First-principles data

Formula; Space group; Theory; Result
tetragonal Mg2SnS4; I-42m, No. 121; PBEsol; "conventional cell volume 348.7 Å³; number of formula units Z 2; volume per atom 24.91 Å³"
monoclinic ZnSb2F8; C2/m, No. 12; r²SCAN+rVV10; volume of the unit cell (Z = 2) 310.2 Å³
rhombohedral HgBe12S13; R3, No. 146; HSE06; "conventional cell volume (hexagonal axes) 1171 Å³; number of formula units Z 3"
tetragonal WO3; P4/nmm, No. 129; PET-MAD-S 1.6 (machine-learned potential); unit-cell volume (Z = 2) 111.1 Å³
monoclinic MoSSe; C2/m, No. 12; PBE+D3(BJ); "cell volume (Z = 8) 444.8 Å³; volume per atom 18.53 Å³"
rhombohedral NaMgN; R3m, No. 160; r²SCAN+rVV10; "volume of the unit cell (hexagonal axes) 135.8 Å³; number of formula units Z 3; volume per atom 15.09 Å³"
orthorhombic Al5AsSb4; Imm2, No. 44; PBEsol; unit cell volume (20 atoms) 558.8 Å³
tetragonal GeF2; P4/nmm, No. 129; HSE06; "volume of the conventional unit cell (6 atoms) 75.73 Å³; volume per atom 12.62 Å³"